Computed values

Calculations on negative charge carriers (e⁻) in LiCa2C3H (P4/mbm) with HSE06 with spin–orbit coupling yield a maximum S²σ/τ at 300 K of 9.6 ×10¹⁰ W/(m K² s), a maximum S²σ/τ at 600 K of 27 ×10¹⁰ W/(m K² s) and a maximum S²σ/τ at 900 K of 50 ×10¹⁰ W/(m K² s).

With HSE06 with spin–orbit coupling, we obtain for holes in palladium selenite (P21/m) a maximum S²σ/τ at 300 K of 8.3 ×10¹⁰ W/(m K² s), a maximum S²σ/τ at 600 K of 21 ×10¹⁰ W/(m K² s) and a maximum S²σ/τ at 900 K of 32 ×10¹⁰ W/(m K² s).